Calculated properties

crystal & symmetry & case & functional & result & observed \\
\hline
spinel CuCr$_2$Te$_4$ & - & - & r2SCAN+rVV10 & site moments (Cu) -0.10 μB; site moments (Cr) 3.07 μB; site moments (Te) -0.15 μB & ordered moment 3.1118 μB (spinel, for Cr, 4.2 K, B site) \\
TlSO2Br & Pmmn & - & r2SCAN+rVV10 & quadrupole coupling size (O) 5.92 MHz; highest NQR line (O) 1.72 MHz & - \\
gallium mononitride & P4$_2$/mnm & 300 K & r2SCAN & lattice thermal conductivity within one 100 nm grain (a) 30 W/(m K); lattice thermal conductivity within one 100 nm grain (b) 30 W/(m K); lattice thermal conductivity within one 100 nm grain (c) 48 W/(m K) & - \\
Y2Zn2Al & Immm & - & r2SCAN & mean Bader charge (Y) 1.51 e; mean Bader charge (Zn) -1.46 e; mean Bader charge (Al) -0.09 e & - \\